First-principles data

Within r2SCAN, Ca2Pt3Zn (R-3m) (remark: metallic, and in good metals electrons carry most of the heat) is found to have a Wiedemann–Franz estimate of κ_e at room temperature of 49 W m⁻¹ K⁻¹, a Pugh's ratio B/G of 2.34, a P-wave velocity V_P of 4.20 km s⁻¹, a shear sound velocity of 2.19 km s⁻¹, an average speed of sound of 2.45 km s⁻¹, a θ_Debye of 276 K and a theoretical minimum κ_L of 0.69 W m⁻¹ K⁻¹.

YIrPO (P4/nmm) was studied in r2SCAN (remark: metallic, and in good metals electrons carry most of the heat), where its Wiedemann–Franz estimate of κ_e at room temperature equals 16 W m⁻¹ K⁻¹, its Pugh's ratio B/G equals 2.21, its P-wave velocity V_P equals 4.94 km s⁻¹, its shear sound velocity equals 2.62 km s⁻¹, its average speed of sound equals 2.93 km s⁻¹, its θ_Debye equals 350 K and its theoretical minimum κ_L equals 0.91 W m⁻¹ K⁻¹.

Pd3Ti2 (C2/m) was studied in r2SCAN (remark: metallic, and in good metals electrons carry most of the heat), where its Wiedemann–Franz estimate of κ_e at room temperature equals 10 W m⁻¹ K⁻¹, its Pugh's ratio B/G equals 3.39, its P-wave velocity V_P equals 5.10 km s⁻¹, its shear sound velocity equals 2.34 km s⁻¹, its average speed of sound equals 2.64 km s⁻¹, its θ_Debye equals 317 K and its theoretical minimum κ_L equals 0.88 W m⁻¹ K⁻¹.

Within r2SCAN, GaZnZr4 (I422) (remark: metallic, and in good metals electrons carry most of the heat) is found to have a Wiedemann–Franz estimate of κ_e at room temperature of 13 W m⁻¹ K⁻¹, a Pugh's ratio B/G of 2.15, a P-wave velocity V_P of 5.03 km s⁻¹, a shear sound velocity of 2.70 km s⁻¹, an average speed of sound of 3.01 km s⁻¹, a θ_Debye of 330 K and a theoretical minimum κ_L of 0.78 W m⁻¹ K⁻¹.